a-HfSiO4 with a W3Tl overlayer by r2SCAN with HSE06 band edges (remark: a learned potential made the glass; doubtful) → p-type barrier height 4.408 eV
Ba4Ge3O10 (Cmce, no. 64) by r2SCANh → magnetization M 0.00 μ_B/atom
KLa2CuS4 (Cmcm, no. 63) by r2SCAN+rVV10 → occupied Cu 3d band center relative to the valence band maximum -1.51 eV, occupation n_3p per S atom 4.8, occupied S 3p band center relative to the valence band maximum -2.45 eV
Cu3Ag3Zn2 (Amm2, no. 38) by r2SCAN meta-GGA → theoretical band gap E_g 0.00 eV
Sr2PdAg (010) surface (P2_1/m, no. 11), slab thickness = 4.6 Å by r2SCAN+SOC (remark: doubtful: it includes the strain energy of another functional's geometry) → surface energy γ 0.66 J/m²
C19H16FN3O (P-1, no. 2) by r2SCAN+rVV10 → mean atomic volume 9.2 Å³/atom
Ga2O3 (C2/m, no. 12), diffusion of interstitial Li, β-phase, 1+ charge state by r2SCAN meta-GGA → migration barrier E_m in the [0 1 0] direction 0.35 eV, upper-bound estimate of the (2 0 -1) in-plane migration energy barrier 1.19 eV, 3D migration energy E_m (upper bound) 1.70 eV
MgCr2O6 (Amm2) by r2SCAN+U → shear modulus μ 21.4 GPa, Young's modulus 58.1 GPa, Poisson ratio 0.36, density 2.84 g/cm3, incompressibility K 63.0 GPa, universal anisotropy 6.7
Cu2AsCl6 (C2/c) by r2SCAN meta-GGA → Curie temperature 47 K, molecular-field ordering temperature 123 K, Weiss temperature θ_W 123 K, spin-wave bandwidth 266 meV
RhSbS (Pca2_1, no. 29), calculated at 300 K by r2SCAN meta-GGA → 50% quantile of the κ_L-weighted phonon frequency distribution 65 cm⁻¹, 90% quantile of the κ_L-weighted phonon frequency distribution 126 cm⁻¹
MgGa2Ge2 (P-3m1, no. 164) by r2SCAN meta-GGA → unscreened Drude plasma energy 3.85 eV, lowest unscreened intraband plasma energy over electric-field directions 3.12 eV, energy of the lowest plasmon mode 14.78 eV, fraction of incident sunlight absorbed by an opaque specimen 46 %, light transmittance τ_v of a 10 nm layer 11 %, width of the photon-energy range with hyperbolic dispersion 0.00 eV
NaCdBSe3 (P-1, no. 2) by r2SCANh → theoretical minimum vertical gap between the valence and conduction bands 2.86 eV, theoretical band gap including spin-orbit coupling 2.71 eV, density 4.28 g/cm3, decomposition energy (negative if stable) 91 meV per atom